Li8U3N8 [No. 119] | DFT (r2SCAN) | volume of the conventional unit cell (Z = 2): 518.7 Å³
KNa2P [No. 225] | DFT (PBEsol) | volume of the conventional unit cell: 366.5 Å³ | number of atoms in the cell: 16
silver orthosilicate [No. 86] | hybrid DFT (HSE06) | volume of the conventional unit cell: 273.1 Å³ | number of formula units Z: 2 | volume per atom: 15.17 Å³
GaTiTaO6 [P42nm] | hybrid DFT (HSE06) | volume of the conventional unit cell: 191.5 Å³ | number of atoms in the cell: 18
NaAgLiRhH6 [No. 216] | PET-OMAD-S (machine-learned potential) | volume of the conventional unit cell: 345.0 Å³ | number of formula units Z: 4
Y4PbPTe2 [No. 74] | r2SCAN+rVV10 | volume of the conventional unit cell (32 atoms): 895.7 Å³
Pt2Mo-type VNi2 [No. 71] | DFT (r2SCAN) | volume of the conventional unit cell (6 atoms): 66.60 Å³ | volume per atom: 11.10 Å³
In5AlP4Sb2 [No. 156] | r2SCAN+SOC | volume of the conventional unit cell: 332.8 Å³ | number of formula units Z: 1
Hf2MoCd [P4/mmm] | DFT (PBEsol) | volume of the conventional unit cell (4 atoms): 76.84 Å³ | volume per atom: 19.21 Å³
WPt5 [No. 10] | HSEsol | volume of the conventional unit cell (Z = 1): 89.14 Å³
MgCdZn2 [No. 139] | HSE12 | volume of the conventional unit cell: 146.6 Å³ | number of formula units Z: 2 | volume per atom: 18.33 Å³
Mn7In2O6 [No. 12] | DFT (PBEsol) | volume of the conventional unit cell (Z = 2): 359.4 Å³
Cs3BiV2O8 [P-3m1] | DFT (r2SCAN) | volume of the conventional unit cell (Z = 1): 274.8 Å³ | volume per atom: 19.63 Å³
platinum monogermanide [No. 129] | BLYP | volume of the conventional unit cell (4 atoms): 72.57 Å³ | volume per atom: 18.14 Å³
Ba5Pd3 [No. 12] | DFT (r2SCAN) | volume of the conventional unit cell (32 atoms): 1179 Å³
Pb7TeBr12 [No. 148] | r2SCAN+rVV10 | volume of the conventional unit cell (hexagonal axes, Z = 3): 2280 Å³